DFT results

Ca2In2O5 [Pnma, #62]
functional: r²SCAN
main component Vzz of the EFG tensor at Ca: -3.02 ×10²¹ V/m²
electric field gradient asymmetry η at the calcium nucleus: 0.93
magnitude of CQ(Ca): 2.98 MHz
highest zero-field quadrupole resonance frequency of the Ca nuclei: 0.579 MHz

TbYV2O8 [I-4m2, #119]
functional: r²SCAN
main component Vzz of the EFG tensor at Y: 3.72 ×10²¹ V/m²
electric field gradient asymmetry η at the yttrium nucleus: 0.00

Ca2PdGe3 [P6/mmm, #191]
functional: r²SCAN
main component Vzz of the EFG tensor at Pd: 13.7 ×10²¹ V/m²
electric field gradient asymmetry η at the palladium nucleus: 0.00
magnitude of CQ(Pd): 219 MHz
highest zero-field quadrupole resonance frequency of the Pd nuclei: 65.6 MHz
main component Vzz of the EFG tensor at Ge: -5.20 ×10²¹ V/m²
electric field gradient asymmetry η at the germanium nucleus: 0.60

RbTl2In3Br6 [C2/m, #12]
functional: r2SCAN+rVV10
main component Vzz of the EFG tensor at Rb: -1.07 ×10²¹ V/m²
electric field gradient asymmetry η at the rubidium nucleus: 0.99
magnitude of CQ(Rb): 3.44 MHz
highest zero-field quadrupole resonance frequency of the Rb nuclei: 1.98 MHz
main component Vzz of the EFG tensor at Tl: -1.44 ×10²¹ V/m²
electric field gradient asymmetry η at the thallium nucleus: 0.24

Ba3TaAs4 [Pnma, #62]
functional: r2SCAN+rVV10
main component Vzz of the EFG tensor at Ta: 12.2 ×10²¹ V/m²
electric field gradient asymmetry η at the tantalum nucleus: 0.28
magnitude of CQ(Ta): 934 MHz
highest zero-field quadrupole resonance frequency of the Ta nuclei: 198 MHz

Mn6Ni16P7 [Fm-3m, #225]
functional: r²SCAN
main component Vzz of the EFG tensor at Mn: 2.74 ×10²¹ V/m²
electric field gradient asymmetry η at the manganese nucleus: 0.00
magnitude of CQ(Mn): 21.9 MHz
highest zero-field quadrupole resonance frequency of the Mn nuclei: 6.57 MHz

CsYGe2Cl8 [P-1, #2]
functional: r2SCAN+rVV10
main component Vzz of the EFG tensor at Ge: -16.6 ×10²¹ V/m²
electric field gradient asymmetry η at the germanium nucleus: 0.16
magnitude of CQ(Ge): 78.5 MHz
highest zero-field quadrupole resonance frequency of the Ge nuclei: 13.1 MHz

NbPd14Ag [P4/mmm, #123]
functional: r²SCAN
main component Vzz of the EFG tensor at Nb: -2.46 ×10²¹ V/m²
electric field gradient asymmetry η at the niobium nucleus: 0.00
magnitude of CQ(Nb): 19.1 MHz
highest zero-field quadrupole resonance frequency of the Nb nuclei: 3.18 MHz
main component Vzz of the EFG tensor at Ag: 1.54 ×10²¹ V/m²
electric field gradient asymmetry η at the silver nucleus: 0.00

Yb2Co2SiC [Immm, #71]
functional: r²SCAN
main component Vzz of the EFG tensor at C: -3.43 ×10²¹ V/m²
electric field gradient asymmetry η at the carbon nucleus: 0.09

TiPd3Al [Cmcm]
functional: r²SCAN
main component Vzz of the EFG tensor at Ti: 1.30 ×10²¹ V/m²
electric field gradient asymmetry η at the titanium nucleus: 0.01
magnitude of CQ(Ti): 7.74 MHz
highest zero-field quadrupole resonance frequency of the Ti nuclei: 1.66 MHz
main component Vzz of the EFG tensor at Al: 0.73 ×10²¹ V/m²
electric field gradient asymmetry η at the aluminum nucleus: 0.25

Ac2NpN2Te2 [C2/m]
functional: r2SCAN+rVV10
main component Vzz of the EFG tensor at Te: -3.71 ×10²¹ V/m²
electric field gradient asymmetry η at the tellurium nucleus: 0.62

Sr2InMoO6 [I4/mmm, #139]
functional: r2SCAN+U
main component Vzz of the EFG tensor at Sr: -1.98 ×10²¹ V/m²
electric field gradient asymmetry η at the strontium nucleus: 0.00
magnitude of CQ(Sr): 14.6 MHz
highest zero-field quadrupole resonance frequency of the Sr nuclei: 2.43 MHz
main component Vzz of the EFG tensor at In: 3.05 ×10²¹ V/m²
electric field gradient asymmetry η at the indium nucleus: 0.00

La2Bi2Ti3O12 [Fmm2, #42]
functional: r²SCAN
main component Vzz of the EFG tensor at La: 1.93 ×10²¹ V/m²
electric field gradient asymmetry η at the lanthanum nucleus: 0.15
magnitude of CQ(La): 9.63 MHz
highest zero-field quadrupole resonance frequency of the La nuclei: 2.06 MHz
main component Vzz of the EFG tensor at Bi: -45.1 ×10²¹ V/m²
electric field gradient asymmetry η at the bismuth nucleus: 0.18

MgVP2O7 [P21/c, #14]
functional: r2SCAN+U
main component Vzz of the EFG tensor at Mg: 2.31 ×10²¹ V/m²
electric field gradient asymmetry η at the magnesium nucleus: 0.11
magnitude of CQ(Mg): 11.1 MHz
highest zero-field quadrupole resonance frequency of the Mg nuclei: 3.32 MHz
main component Vzz of the EFG tensor at V: -1.61 ×10²¹ V/m²
electric field gradient asymmetry η at the vanadium nucleus: 0.89

Ba2OSe [Pmn21, #31]
functional: r2SCAN+rVV10
main component Vzz of the EFG tensor at O: -0.24 ×10²¹ V/m²
electric field gradient asymmetry η at the oxygen nucleus: 0.76
magnitude of CQ(O): 0.147 MHz
highest zero-field quadrupole resonance frequency of the O nuclei: 0.041 MHz
main component Vzz of the EFG tensor at Se: -3.89 ×10²¹ V/m²
electric field gradient asymmetry η at the selenium nucleus: 0.76

Lu3Pd2Ga9 [Immm, #71]
functional: r²SCAN
main component Vzz of the EFG tensor at Pd: 2.00 ×10²¹ V/m²
electric field gradient asymmetry η at the palladium nucleus: 0.35
magnitude of CQ(Pd): 31.9 MHz
highest zero-field quadrupole resonance frequency of the Pd nuclei: 9.34 MHz

SrPd3In2 [P6/mmm, #191]
functional: r²SCAN
main component Vzz of the EFG tensor at Sr: 2.80 ×10²¹ V/m²
electric field gradient asymmetry η at the strontium nucleus: 0.00
magnitude of CQ(Sr): 20.6 MHz
highest zero-field quadrupole resonance frequency of the Sr nuclei: 3.44 MHz
main component Vzz of the EFG tensor at Pd: -5.67 ×10²¹ V/m²
electric field gradient asymmetry η at the palladium nucleus: 0.36

Sr3Ni2Ga3 [Cmcm, #63]
functional: r²SCAN
main component Vzz of the EFG tensor at Ni: -1.31 ×10²¹ V/m²
electric field gradient asymmetry η at the nickel nucleus: 0.37
magnitude of CQ(Ni): 5.15 MHz
highest zero-field quadrupole resonance frequency of the Ni nuclei: 2.63 MHz

Hf2ZrFe9 [R-3m, #166]
functional: r²SCAN
main component Vzz of the EFG tensor at Hf: 4.40 ×10²¹ V/m²
electric field gradient asymmetry η at the hafnium nucleus: 0.00
magnitude of CQ(Hf): 359 MHz
highest zero-field quadrupole resonance frequency of the Hf nuclei: 76.9 MHz
main component Vzz of the EFG tensor at Zr: 6.54 ×10²¹ V/m²
electric field gradient asymmetry η at the zirconium nucleus: 0.00

Ca2Ni4AlSn3 [P-4m2, #115]
functional: r²SCAN
main component Vzz of the EFG tensor at Ca: 0.72 ×10²¹ V/m²
electric field gradient asymmetry η at the calcium nucleus: 0.56
magnitude of CQ(Ca): 0.709 MHz
highest zero-field quadrupole resonance frequency of the Ca nuclei: 0.147 MHz
main component Vzz of the EFG tensor at Al: -0.78 ×10²¹ V/m²
electric field gradient asymmetry η at the aluminum nucleus: 0.00

KBa2RhH8 [P-3m1, #164]
functional: r²SCAN
main component Vzz of the EFG tensor at K: -0.39 ×10²¹ V/m²
electric field gradient asymmetry η at the potassium nucleus: 0.00
magnitude of CQ(K): 0.564 MHz
highest zero-field quadrupole resonance frequency of the K nuclei: 0.282 MHz
main component Vzz of the EFG tensor at Ba: 0.21 ×10²¹ V/m²
electric field gradient asymmetry η at the barium nucleus: 0.00

Pb2RhF7 [P21/c, #14]
functional: r²SCAN
main component Vzz of the EFG tensor at Rh: -2.12 ×10²¹ V/m²
electric field gradient asymmetry η at the rhodium nucleus: 0.89

MgTi4S8 [C2/m]
functional: r²SCAN
main component Vzz of the EFG tensor at Mg: -0.69 ×10²¹ V/m²
electric field gradient asymmetry η at the magnesium nucleus: 0.12
magnitude of CQ(Mg): 3.33 MHz
highest zero-field quadrupole resonance frequency of the Mg nuclei: 0.997 MHz

ordered La3In0.5Al0.5 [P4/mmm, #123]
functional: r²SCAN
main component Vzz of the EFG tensor at In: 1.04 ×10²¹ V/m²
electric field gradient asymmetry η at the indium nucleus: 0.00
magnitude of CQ(In): 19.5 MHz
highest zero-field quadrupole resonance frequency of the In nuclei: 3.24 MHz
main component Vzz of the EFG tensor at Al: -0.21 ×10²¹ V/m²
electric field gradient asymmetry η at the aluminum nucleus: 0.00